Calculated properties

* MnCrIr6Si8 [R3]: RPBE (remark: another spin order may be lower) net moment per formula unit 2.92 μB
* monoclinic Co₂CaCl₆ [C2/m, no. 12]: r2SCAN+U+rVV10 total magnetic moment per formula unit 0.00 μB
* hexagonal TlPuO₅C [P6₃/mmc, no. 194]: r2SCAN+U magnetic moment 0.00 μB/formula unit
* orthorhombic Mo₃Al₂Li₅O₁₀ [Cmc2₁, no. 36]: r2SCAN+U total moment μ_tot 0.00 μB per formula unit
* monoclinic PdNi₃Cr₃ [Cm, no. 8]: r2SCAN total moment μ_tot 0.00 μB per formula unit
* orthorhombic In₃O₅ [Cmcm, no. 63]: r2SCAN magnetic moment 0.00 μB per formula unit
* cubic europous oxide [Fm-3m, no. 225]: rev-vdW-DF2 total magnetic moment 6.91 μB/formula unit
* rhombohedral Hg₂V₆Ta₃B₁₆ [R-3m, no. 166]: r2SCAN total spin moment per formula unit 0.00 μB
* orthorhombic Ni₅Mn [Cmmm, no. 65]: vdW-DF2 magnetic moment 5.83 μB/formula unit
* cubic Zn₂PtLi [F-43m, no. 216]: r2SCAN+rVV10 total moment μ_tot 0.00 μB per formula unit
* rhombohedral Ga₂Mn₁₅Eu₂C₃ [R-3m, no. 166]: PBE+U (remark: another spin order may be lower) net moment per formula unit 6.05 μB
* tetragonal YLa₅Ge₂N₂ [P4mm, no. 99]: r2SCAN total spin moment per formula unit 3.36 μB
* B2 MnNi: r2SCAN+rVV10 magnetic moment 4.75 μB per formula unit
* cubic Mn₄TiHf [F-43m, no. 216]: mBEEF (remark: doubtful) total spin moment 3.54 μB/formula unit
* ThNi4In [F-43m]: r2SCAN (remark: the magnetic order is undecided) total magnetic moment 0.42 μB per formula unit
* cubic CuFe₃ [Pm-3m, no. 221]: WC magnetic moment 5.82 μB/formula unit